Q: What does TASK give for YInS2 [R3m]?
A: The direction-averaged hole mass mh (harmonic mean) is 0.369 mₑ.

Task: estimate the r²SCAN with HSE06 band edges result for an oxygen interstitial in K2(OH)Br [No. 11] (at the defect's most favorable μ limit).
Answer: defect formation energy E^f for a mid-gap Fermi level 1.89 eV

Task: estimate the r²SCAN result for corundum-type Mg4Ta2O9.
Answer: modulus of elasticity in shear 85.9 GPa, Young's modulus of elasticity 219 GPa, Poisson's coefficient ν 0.28, crystallographic density Dx 6.20 g/cm^3, bulk modulus 163 GPa and universal anisotropy index (5G_V/GR + KV/KR − 6) 0.23

Task: estimate the PBEsol+DMFT result for L10 PtNi.
Answer: largest screened d-shell local moment in the paramagnetic phase 0.308 μB, largest instantaneous d-shell magnetic moment 1.063 μB and mass enhancement factor 1.609

Task: estimate the r²SCAN result for Y2GaP [No. 63].
Answer: C44 45.4 GPa, C55 80.7 GPa and C66 45.6 GPa

Task: estimate the r²SCAN result for Sr9Mg4Sb9 [No. 55].
Answer: magnetization M 0.00 Bohr magnetons per atom

Task: estimate the r²SCAN + spin-orbit coupling result for holes in Ba2GaSnP [P21/m] (remark: The undoped crystal's own electrons and holes change the coefficient by 10 μV/K or more up to 10¹⁹ per cm³ at 300 K, up to 10²⁰ at 600 K and up to 10²⁰ at 900 K, and the second set's often at heavier doping and lower temperature too. Those values hang on the gap, and on giving electrons and holes the same relaxation time. r2SCAN usually makes a gap too narrow. HSE06 gives these bands a gap of 0.25 eV).
Answer: peak thermoelectric power factor per relaxation time at 300 K 5.2 ×10¹⁰ W/(m K² s), peak thermoelectric power factor per relaxation time at 600 K 12 ×10¹⁰ W/(m K² s) and peak thermoelectric power factor per relaxation time at 900 K 14 ×10¹⁰ W/(m K² s)

Task: estimate the r²SCAN + spin-orbit coupling result for La2Cu2O2TeSe [P4mm].
Answer: intrinsic S at 900 K -138 μV/K

Task: estimate the r²SCAN+rVV10 result for In3AlSb4 [No. 121].
Answer: conduction-band effective mass 0.04 mₑ

Task: estimate the PET-MAD-S 1.6 (machine-learned potential) result for a (11-20)-oriented TiNb3C2As2 surface [No. 156] (6.5 Å thin film).
Answer: surface energy σ 2.37 J m-2

Task: estimate the r²SCAN result for recoil-free γ-ray resonance absorption by iridium-193 in Ba2BiIrO6 [No. 225].
Answer: iridium isomer shift referenced to metallic iridium -0.21 mm/s and ΔEQ(Ir) 0.00 mm/s

Task: estimate the r²SCAN+rVV10 result for monoclinic strontium dialuminate (001) with a fcc aluminum(110) overlayer.
Answer: shortest interfacial contact distance 1.76 Å and interface dipole 0.233 eV

Task: estimate the r²SCAN+U result for CuMg14FeO16 [P4/mmm].
Answer: calculated energy band gap 0.00 eV

Q: What does r²SCAN give for Co2Zn3 [P4132]?
A: The modulus of elasticity in shear is 61 GPa and the Young's modulus of elasticity is 159 GPa.

Task: estimate the HSE result for Ba2ZrTiO6 [No. 225] (ε = +1.5% along [111], all other strain components zero).
Answer: calculated minimum direct band gap 3.790 eV

Task: estimate the r²SCAN result for LaPd4Sb [Cmmm].
Answer: calculated energy band gap 0.00 eV